Calculated properties

Task: estimate the r²SCAN+rVV10 result for Rb2KNpSe4 [P2/m].
Answer: nearest neighbours (Np–Se) 2.66 Å, nearest neighbours (K–Se) 3.20 Å and nearest neighbours (Rb–Se) 3.32 Å